Calculated properties

Ba2GaGePd6 in No. 12
functional: r2SCAN
L* (CIELAB colour): 77
a*: -1
color parameter b*: -4
CIELAB chroma C*: 4

Ag2AlAu3 in No. 65
functional: r2SCAN
L* (CIELAB colour): 88
a*: 4
color parameter b*: 3
CIELAB chroma C*: 4

Cu6InZn in No. 187
functional: r2SCAN
L* (CIELAB colour): 90
a*: 3
color parameter b*: 21
CIELAB chroma C*: 21

Y3Ni8In in R3m
functional: r2SCAN
L* (CIELAB colour): 80
a*: 1
color parameter b*: 5
CIELAB chroma C*: 5

Br9Cu2K3Pd in No. 164
functional: r2SCAN+U+rVV10
L* (CIELAB colour): 63
a*: -3
color parameter b*: 46
CIELAB chroma C*: 46

GaGePd6 in No. 123
functional: r2SCAN
L* (CIELAB colour): 86
a*: -2
color parameter b*: 3
CIELAB chroma C*: 4

Al2Li3Pd3 in No. 160
functional: r2SCAN
L* (CIELAB colour): 87
a*: 3
color parameter b*: 9
CIELAB chroma C*: 10

Pd5Se in No. 65
functional: r2SCAN
L* (CIELAB colour): 84
a*: -1
color parameter b*: 6
CIELAB chroma C*: 6

As4AuSn5 in No. 139
functional: r2SCAN
L* (CIELAB colour): 89
a*: -1
color parameter b*: -2
CIELAB chroma C*: 2

MnNbPd6 in No. 123
functional: r2SCAN
L* (CIELAB colour): 84
a*: -2
color parameter b*: 2
CIELAB chroma C*: 3

Cr4MoZr in No. 216
functional: r2SCAN
L* (CIELAB colour): 84
a*: 0.00
color parameter b*: 1
CIELAB chroma C*: 1

AuLa3Rh8 in No. 166
functional: r2SCAN
L* (CIELAB colour): 83
a*: 2
color parameter b*: 4
CIELAB chroma C*: 5

PdPt2Zn4 in No. 139
functional: r2SCAN
L* (CIELAB colour): 79
a*: 3
color parameter b*: 6
CIELAB chroma C*: 7

Ca2PdIn3 in Pmm2
functional: r2SCAN
L* (CIELAB colour): 83
a*: -6
color parameter b*: 11
CIELAB chroma C*: 12

MgPt2Sc in No. 123
functional: r2SCAN
L* (CIELAB colour): 83
a*: -1
color parameter b*: 8
CIELAB chroma C*: 8

AsCrFe in No. 189
functional: r2SCAN
L* (CIELAB colour): 73
a*: 1
color parameter b*: 0.00
CIELAB chroma C*: 1

Zn2In2Sn in P4/mbm
functional: r2SCAN
L* (CIELAB colour): 95
a*: 0.00
color parameter b*: 0.00
CIELAB chroma C*: 0.00

AlF6Sr in No. 225
functional: r2SCAN
L* (CIELAB colour): 12
a*: 2
color parameter b*: -21
CIELAB chroma C*: 21